Calculated properties

Task: estimate the DFT (r2SCAN) result for AlPt2SrSi (P4/nmm).
Answer: Vzz(Sr) 2.75 ×10²¹ V/m², quadrupole asymmetry parameter for strontium 0.00, Sr NQCC (absolute value) 20.3 MHz, maximum strontium nuclear quadrupole resonance (NQR) frequency 3.38 MHz, Vzz(Al) -0.74 ×10²¹ V/m² and quadrupole asymmetry parameter for aluminum 0.00